{"formula": "Ag₂CdGeTe₄", "sg": "I4̄", "case": "temperature: 300, bands: hse06, carriers: electrons, doping: 19", "xc": "strained cells' levels (r2SCAN, without spin-orbit coupling)", "electrons' deformation potential [eV]": 4.9}